DFT results

ErVO4 (space group I41/a)
functional: DFT-PBE
remark: 4f moments left out
magnetic moment per formula unit: 0.00 μB

Zr6RuO (space group No. 148)
functional: DFT-r2SCAN
magnetic moment per formula unit: 0.00 μB

Fe2GaMoO6 (space group Pna21)
functional: r2SCAN+U
magnetic moment per formula unit: 0.00 μB

Ti3SbH (space group No. 221)
functional: DFT-PBEsol
magnetic moment per formula unit: 0.00 μB

Rb2SrNiF6 (space group No. 225)
functional: r2SCAN+U
magnetic moment per formula unit: 0.00 μB

Co3Ni (space group No. 59)
functional: r2SCAN+rVV10
magnetic moment per formula unit: 6.02 μB

Sc5Ta2N8 (space group No. 12)
functional: DFT-r2SCAN
magnetic moment per formula unit: 0.00 μB

AgMn2Se3 (space group No. 36)
functional: r2SCAN+rVV10
magnetic moment per formula unit: 9.0 μB

ReRuFeAl (space group No. 216)
functional: optPBE-vdW
remark: another spin order may be lower
magnetic moment per formula unit: 1.71 μB

La11Ni4Hg9 (space group Cmmm)
functional: DFT-PBE
magnetic moment per formula unit: 0.00 μB

ZnHfTa2O8 (space group C2/c)
functional: DFT-r2SCAN
magnetic moment per formula unit: 0.00 μB

ZrCr2 (space group No. 141)
functional: DFT-r2SCAN
magnetic moment per formula unit: 0.00 μB